First-principles data

Compound  Space group  Method  Remark  Result
Hf6InAl  P4/mmm  r2SCAN  -  volume-normalized absorption cross section of a small nanosphere in water (400–700 nm) 14 μm²/μm³; volume-normalized absorption cross section of a small nanosphere in water (700–1350 nm) 4.2 μm²/μm³
ScGa2AlO6  C2/c  r2SCAN  -  E_f -2.8 eV per atom
CuNiPt2O6  Cmmm  r2SCAN+U shifted to the HSE06 gap  -  computed optical absorption onset relative to E_g 0.73 eV; photon energy at which the direct absorption coefficient reaches 10 μm⁻¹ 3.27 eV; direct-transition absorption coefficient α(589 nm) 0.00 per μm; η_max of an ideal 0.5 μm thick solar cell (direct transitions only) 5.1 %
CaLaYAg  P4mm  r2SCAN  -  bulk modulus K 32 GPa
rhombohedral Pt3Te4(0001) on a tetragonal YVO4(100) substrate  -  r2SCAN+rVV10 with HSE06 band edges  this method failed a lab check: a barrier's change between two metals on one substrate  electron barrier height 0.63 eV; hole barrier height 3.82 eV
SrLa3In2  Pmm2  r2SCAN  -  V_zz at the Sr nucleus 1.84 ×10²¹ V/m²; strontium electric field gradient (EFG) asymmetry parameter 0.06; Sr NQCC (absolute value) 13.5 MHz; Sr NQR frequency ν_NQR (highest line) 2.26 MHz
CaPdZnSi2  I-4m2  r2SCAN  -  maximum phonon energy 53 meV
La2Pt6GeB  I4mm  r2SCAN  -  N(E_F) including spin-orbit coupling 0.40 per eV per atom